Computed values

amorphous InGaZnO4, Sb on In's site, mean over sites
functional: HSE06
remark: this method missed its lab check; a learned potential made the glass; often inside a band
+1 → 0 charge transition level above the valence band top, atoms fixed in the relaxed structure of charge state +1: 2.94 eV
E_CBM − ε_vert(+1→0): -0.25 eV

La18.18Si18.18O63.64 glass (at.%), holes trapped by the film itself, ⟨…⟩ over sites
functional: HSE06
remark: this method missed its lab check; a learned potential made the glass
+1 → 0 charge transition level above the valence band top, atoms fixed in the relaxed structure of charge state +1: 2.90 eV
E_CBM − ε_vert(+1→0): 2.94 eV

amorphous Ta2O5, Ti on Ta's site, mean over sites
functional: HSE06
remark: this method missed its lab check; a learned potential made the glass
0 → -1 charge transition level above the valence band top, atoms fixed in the relaxed structure of charge state 0: 2.79 eV
E_CBM − ε_vert(0→-1): 2.10 eV
-2 → -1 charge transition level above the valence band top, atoms fixed in the relaxed structure of charge state -2: 3.54 eV
E_CBM − ε_vert(-2→-1): 1.35 eV

Si33.33O66.67 glass (at.%), As-for-Si substitution (AsSi), ⟨…⟩ over sites
functional: HSE06
remark: this method missed its lab check; a learned potential made the glass; HSE06 spreads holes too much in silica
-1 → 0 charge transition level above the valence band top, atoms fixed in the relaxed structure of charge state -1: 1.99 eV
E_CBM − ε_vert(-1→0): 5.51 eV

La40O60 glass (at.%), As-for-La substitution (AsLa), ⟨…⟩ over sites
functional: HSE06
remark: this method missed its lab check; a learned potential made the glass
+1 → +2 charge transition level above the valence band top, atoms fixed in the relaxed structure of charge state +1: 0.70 eV
E_CBM − ε_vert(+1→+2): 4.04 eV
+1 → 0 charge transition level above the valence band top, atoms fixed in the relaxed structure of charge state +1: 3.55 eV
E_CBM − ε_vert(+1→0): 1.19 eV
-1 → 0 charge transition level above the valence band top, atoms fixed in the relaxed structure of charge state -1: 1.38 eV
E_CBM − ε_vert(-1→0): 3.36 eV

amorphous SrTiO3, S on O's site, mean over sites
functional: HSE06
remark: this method missed its lab check; a learned potential made the glass; often inside a band
+1 → +2 charge transition level above the valence band top, atoms fixed in the relaxed structure of charge state +1: -0.15 eV
E_CBM − ε_vert(+1→+2): 4.96 eV

La18.18Hf18.18O63.64 glass (at.%), In-for-Hf substitution (InHf), ⟨…⟩ over sites
functional: HSE06
remark: this method missed its lab check; a learned potential made the glass; only 1 of 6 sites gave a value
-1 → 0 charge transition level above the valence band top, atoms fixed in the relaxed structure of charge state -1: -0.06 eV
E_CBM − ε_vert(-1→0): 5.46 eV

amorphous In2O3, Y on In's site, mean over sites
functional: HSE06
remark: this method missed its lab check; a learned potential made the glass; only 1 of 6 sites gave a value
0 → +1 charge transition level above the valence band top, atoms fixed in the relaxed structure of charge state 0: -0.25 eV
E_CBM − ε_vert(0→+1): 2.35 eV

Zr16.67Si16.67O66.67 glass (at.%), vanadium-for-Zr substitution, ⟨…⟩ over sites
functional: HSE06
remark: this method missed its lab check; a learned potential made the glass; only 3 of 6 sites gave a value; often inside a band
-1 → -2 charge transition level above the valence band top, atoms fixed in the relaxed structure of charge state -1: 6.03 eV
E_CBM − ε_vert(-1→-2): -0.40 eV

Si36.36N18.18O45.45 glass (at.%), H-for-O substitution (HO), ⟨…⟩ over sites
functional: HSE06
remark: this method missed its lab check in oxides; a learned potential made the glass; HSE06 spreads holes too much in silica; only 3 of 6 sites gave a value
+1 → 0 charge transition level above the valence band top, atoms fixed in the relaxed structure of charge state +1: 3.60 eV
E_CBM − ε_vert(+1→0): 1.77 eV

amorphous GeO2, P on O's site, mean over sites
functional: HSE06
remark: this method missed its lab check; a learned potential made the glass; only 2 of 6 sites gave a value
+1 → 0 charge transition level above the valence band top, atoms fixed in the relaxed structure of charge state +1: 5.12 eV
E_CBM − ε_vert(+1→0): 0.16 eV

Hf16.67Si16.67O66.67 glass (at.%), Si on the Hf site (SiHf), ⟨…⟩ over sites
functional: HSE06
remark: this method missed its lab check; a learned potential made the glass; only 2 of 6 sites gave a value
+1 → 0 charge transition level above the valence band top, atoms fixed in the relaxed structure of charge state +1: 2.80 eV
E_CBM − ε_vert(+1→0): 3.14 eV
-1 → 0 charge transition level above the valence band top, atoms fixed in the relaxed structure of charge state -1: 2.45 eV
E_CBM − ε_vert(-1→0): 3.54 eV

Hf33.33O66.67 glass (at.%), H-for-O substitution (HO), ⟨…⟩ over sites
functional: HSE06
remark: this method missed its lab check; a learned potential made the glass; only 3 of 6 sites gave a value
0 → -1 charge transition level above the valence band top, atoms fixed in the relaxed structure of charge state 0: 5.63 eV
E_CBM − ε_vert(0→-1): 0.02 eV
-1 → 0 charge transition level above the valence band top, atoms fixed in the relaxed structure of charge state -1: 3.66 eV
E_CBM − ε_vert(-1→0): 1.98 eV

Y40O60 glass (at.%), interstitial F (F(i)), ⟨…⟩ over sites
functional: HSE06
remark: this method missed its lab check; a learned potential made the glass; only 3 of 6 sites gave a value
0 → -1 charge transition level above the valence band top, atoms fixed in the relaxed structure of charge state 0: 3.02 eV
E_CBM − ε_vert(0→-1): 2.20 eV

amorphous Al3O3N, Ti on Al's site, mean over sites
functional: HSE06
remark: this method missed its lab check in oxides; a learned potential made the glass; only 2 of 6 sites gave a value
0 → -1 charge transition level above the valence band top, atoms fixed in the relaxed structure of charge state 0: 5.34 eV
E_CBM − ε_vert(0→-1): -0.70 eV